Formula, Space group, Functional, Heat of formation [eV per atom]
Nb5Au2Zn, Pmm2, r2SCAN, -0.08